crystal & symmetry & functional & remark & total magnetic moment [μB/formula unit] \\
\hline
CoNi$_2$Zn$_2$P$_2$S$_2$ & R$\bar{3}$m & r2SCAN+rVV10 & the magnetic order is undecided & 1.38 \\
Rb$_2$HgO$_2$ & I4/mmm & r2SCAN meta-GGA & - & 0.00 \\
Bi$_4$SbSi$_5$O$_{18}$ & Pm & HSE06 hybrid DFT & the magnetic order is undecided & 1.00 \\
Li$_2$NiCoO$_4$ & P2/m & r2SCANh & - & 1.00 \\
PaNpO4 & R-3m & r2SCAN+U & - & 0.00 \\
CaFeO$_2$ & P4/mmm & SCAN & other calculations of this phase find no net moment & 3.61 \\
wurtzite MnTe & P6$_3$mc & GGA-PBEsol & not the ground state & 4.94 \\
MgSn2Sb2 & R-3m & r2SCAN+rVV10 & - & 0.00 \\
CaMg$_2$Co$_6$Ni$_3$ & R$\bar{3}$m & GGA-PBE & another spin order may be lower & 10.01 \\
LuRh$_2$B$_2$ & I4/mmm & r2SCAN meta-GGA & - & 0.00 \\
UNI & P4/nmm & rVV10 & - & 2.00 \\
Be$_2$Si$_2$C$_3$ & P4$_2$/nmc & r2SCAN+rVV10 & - & 0.00 \\